Computed values

* YAlGe (I4/mmm): r²SCAN occupation n_4d per Y atom 2.3, barycentre of the filled part of the Y 4d band referenced to the Fermi energy -2.57 eV, occupation n_3p per Al atom 2.0, barycentre of the filled part of the Al 3p band referenced to the Fermi energy -4.42 eV, occupation n_4s per Ge atom 1.3, barycentre of the filled part of the Ge 4s band referenced to the Fermi energy -8.86 eV